Crystal, Symmetry, Theory, Magnetic anisotropy energy [meV per magnetic atom]
iron fluoride (FeF₄), P2₁/c, r2SCAN + spin-orbit coupling, 0.058